Computed values

Formula, Space group, Method, Result
Cu2Au9Be, Cmcm, r²SCAN, unit cell volume (48 atoms) 762.7 Å³
PtSr2, Fm-3m, r²SCAN, unit-cell volume 397.4 Å³; number of formula units Z 4
InVO2, C2/m, r²SCAN, cell volume V 103.9 Å³; number of atoms in the cell 8
Si9Sn5, R3m, PBEsol, "unit-cell volume (hexagonal axes, 42 atoms) 1044 Å³"
PdNbS2, Pmna, r2SCAN+rVV10, unit cell volume (Z = 4) 303.2 Å³
silver bismuth disulfide, R-3m, PBE, "unit-cell volume (hexagonal axes, 12 atoms) 271.0 Å³"
cubic Laves phase V2Zr, -, PBE, unit-cell volume 397.4 Å³; number of atoms in the cell 24
ordered Zn0.25Hg0.75Se, Amm2, r²SCAN, unit cell volume 466.8 Å³; number of atoms in the cell 16
AgAuInPd, I-4m2, r²SCAN, unit cell volume (Z = 2) 139.2 Å³; volume per atom 17.40 Å³
Al3BaGa, I4mm, PBEsol, unit cell volume (10 atoms) 223.1 Å³
Au2AgIn, Pmm2, WC, cell volume (4 atoms) 73.23 Å³
B4GdOs4, P42/n, PBE+U, conventional cell volume (18 atoms) 230.6 Å³
nickel(II) orthosilicate spinel, -, PBE, cell volume 536.1 Å³; number of formula units Z 8
GeO4Sn, Cmmm, PBEsol, conventional cell volume 129.5 Å³; number of formula units Z 2
black dioptase (copper metasilicate), -, r2SCAN+U+rVV10, conventional cell volume (hexagonal axes) 1394 Å³; number of atoms in the cell 90; volume per atom 15.49 Å³
AsPZn, R3m, PBEsol, cell volume (hexagonal axes) 154.1 Å³; number of formula units Z 3; volume per atom 17.12 Å³
InO4ScZn, Imma, r²SCAN, unit-cell volume (Z = 4) 344.1 Å³
Ag2GeOTe2, Cmc21, r²SCAN, cell volume (24 atoms) 630.1 Å³
AlCdSbTe, Pmn21, HSE06, unit-cell volume (Z = 2) 256.0 Å³
stannous oxide, Pca21, rVV10, cell volume V 161.4 Å³; number of atoms in the cell 8
BaH4O4P2, Ccce, r2SCAN+D3(BJ), unit cell volume (44 atoms) 569.7 Å³; volume per atom 12.95 Å³
GaMnSc2, P4/mmm, r²SCAN, volume of the conventional unit cell (Z = 1) 76.17 Å³
GeNi4Si3, R3, SevenNet-l3i5 (machine-learned potential), cell volume (hexagonal axes) 285.7 Å³; number of formula units Z 3
Hf2Pd3, C2/m, r²SCAN, cell volume 174.5 Å³; number of formula units Z 2
SnSiO4, P-421m, PBEsol, unit cell volume 118.9 Å³; number of formula units Z 2
LaIr2GaGe, P4/nmm, PET-OMat-S (machine-learned potential), cell volume V 190.8 Å³; number of formula units Z 2
CuThNS, R-3m, r²SCAN, "unit cell volume (hexagonal axes, Z = 6) 414.5 Å³"
AsP7V2, Cc, PBE, volume of the conventional unit cell 656.8 Å³; number of formula units Z 4; volume per atom 16.42 Å³
NbSbTe4, P-6m2, PBE+D3(BJ), cell volume 164.5 Å³; number of atoms in the cell 6
CoLiSb, F-43m, r²SCAN, unit cell volume 218.9 Å³; number of atoms in the cell 12
Mg2N4SiSn, I-4, rev-vdW-DF2, unit-cell volume 197.7 Å³; number of atoms in the cell 16; volume per atom 12.36 Å³
O5TaV, I4mm, PW91, volume of the unit cell (Z = 2) 240.2 Å³